Simulation summary

compound; symmetry; case; functional; remark; me* [m0]; experiment
AgIn2O6Sb; R3; -; r2SCAN; -; 0.21; -
Bi3Br2LiO4; Amm2; -; r2SCAN; -; 0.49; -
Li2NaS2Se2Ta; Fmm2; -; PBEsol; -; 0.96; -
PuHCl5; C2/c; -; r²SCAN+rVV10; -; 6.60; -
CuCNS; P63mc; -1.6% uniaxial strain along [1-100]; GLLB-SC; doubtful; 0.84; -
RaFe2S3; Amm2; -; r2SCAN; -; 33.00; -
CdPbSeTe; P4/nmm; -; HLE17; -; 0.31; -
C26H20B2Cl2N4O4; P-1; -; r²SCAN+rVV10; -; 8.90; -
Sc2Se4Sn; Fd-3m; -; r2SCAN; -; 0.69; -
RaS4Sn3; Pm; -; r²SCAN+rVV10; -; 0.35; -
orthorhombic tungsten trioxide; Pbcn; +2.4% [001] uniaxial strain; HSE06; doubtful; 0.41; unstrained WO3 (P21/c): electron mass 0.9 m_e (298 K, approximate value)
RbYZnSe3; Cmcm; -; r²SCAN+rVV10; -; 0.60; -